Computed values

When Ni₄ScMg in F4̄3m is calculated with PBEsol, the Drude plasma energy (mean over directions) is 3.785 eV, the resistivity times mean free path, ρλ (mean over directions) is 11.73 10⁻¹⁶ Ω m², the Poisson's ratio (Hill average) is 0.286, the longitudinal speed of sound in a polycrystal is 6.228 km/s, the transverse speed of sound in a polycrystal is 3.408 km/s and the elastic Debye temperature is 482.8 K.